At the r2SCAN level, Sr2P (R-3m) (remark: the magnetic order is undecided) shows a net magnetization of 0.26 μB per atom.
At the r2SCAN level, paracelsian-type SrGa2Si2O8 shows an elastic stiffness C11 of 130 GPa, an elastic stiffness C12 of 52.4 GPa, an elastic stiffness C13 of 60.9 GPa, an elastic stiffness C22 of 139 GPa, an elastic stiffness C23 of 53.8 GPa and an elastic stiffness C33 of 94.6 GPa.
According to r2SCAN+DMFT at 600 K with a fixed double counting, LaFeGa2Al4 (P4/mmm) (double counting: fixed, bands: r2scan, kelvin: 600) has a percentage of magnetic-ion-derived states at the poorer edge of the DMFT gap Eg, reported as 0 if Eg is zero or set by a wide band of 0.00 %.
At the r2SCAN level, Sc7Ir2Se2 (Imm2) shows a calculated band gap Eg of 0.00 eV.
According to HSE06, Si on Al's site in Al2MoO6 (P42/mnm) (remark: further charges may be stable) has a (+1/0) donor level above the valence band of 1.63 eV and a (+1/0) donor level below the conduction band of 0.58 eV.
At the r2SCAN level, FeCoP (Pnma) shows a root-mean-square displacement of Fe along one axis at 298 K of 0.067 Å, a root-mean-square displacement of Co along one axis at 298 K of 0.057 Å and a root-mean-square displacement of P along one axis at 298 K of 0.060 Å.
At the HSE06 level, C3H6BiN9O (P2_1/c) shows a calculated smallest direct gap of 3.75 eV, a calculated band gap in the presence of spin-orbit coupling of 3.02 eV and a calculated lowest direct bandgap including spin-orbit interaction of 3.11 eV.
According to PBEsol, BaSrHgAs2 (Cmc2_1) has an isotropic shear modulus μ (Hill approximation) of 24.55 GPa, a Young's modulus (Voigt–Reuss–Hill average) of 61.62 GPa, a Poisson's ratio (Hill) of 0.255, a speed of sound (longitudinal, polycrystalline) of 3.383 km/s and a vt (polycrystal) of 1.940 km/s.
At the HSE06 + spin-orbit coupling level, the GaAs1−xPx (x = 0.0625)/GaAs1−xPx (x = 0.25) interface grown on GaAs(001) shows a conduction band lineup (GaAs0.75P0.25 measured from GaAs0.9375P0.0625) of 0.097 eV, a valence band lineup (GaAs0.9375P0.0625 measured from GaAs0.75P0.25) of 0.055 eV, a calculated bandgap of GaAs0.9375P0.0625 of 1.354 eV and a calculated bandgap of GaAs0.75P0.25 of 1.506 eV.
At the r2SCAN level, YSc2Si4 (Immm) (remark: metallic, and in good metals electrons carry most of the heat) shows a bulk/shear modulus ratio of 1.51, a longitudinal sound velocity of 7.23 km/s, a transverse sound velocity of 4.29 km/s, a mean acoustic wave velocity of 4.75 km/s, a Debye temp. of 536 K and a minimum phonon thermal conductivity of 1.3 W/mK.
At the r2SCAN level, Sr2Au3 (R-3m) shows an interband part of Im ε(ω) at a photon energy of 3 eV of 3.6 and an interband part of Im ε(ω) at a photon energy of 5 eV of 3.8.
At the r2SCAN level, Sc2Ni3Ru (R-3m) shows a reflectance at 450 nm of 61 %, a reflectance at 550 nm of 62 %, a reflectance at 633 nm of 66 % and a reflectance at 650 nm of 66 %.
According to r2SCAN, Sc3Ni7Zn2 (R-3m) has a real part ε1 of the complex permittivity for 633 nm light of -12 and an optical dielectric constant (imaginary part, 633 nm) of 18.
According to r2SCAN, HfVFe (Imma) has a d ln M/d ln V of 2.93 and an incompressibility K of 135 GPa.
According to r2SCAN, BaYCuS3 (P2_1/m) has an electric field gradient (EFG) Vzz at copper nuclei of 0.87 ×10²¹ V/m², an EFG asymmetry parameter η at the Cu site of 0.08, an abs(CQ) for Cu of 4.63 MHz and a frequency of the uppermost Cu NQR line of 2.32 MHz.
At the r2SCAN+rVV10 with HSE06 band edges level, interstitial Se in TeSe2 (R-3m) (in the growth that favours it most) shows a formation energy E_f of the defect with charge +2 for a Fermi level at the top of the valence band of 0.50 eV, a formation energy E_f of the defect with charge +1 for a Fermi level at the top of the valence band of 0.90 eV and a formation energy E_f of the defect with charge 0 for a Fermi level at the top of the valence band of 1.31 eV.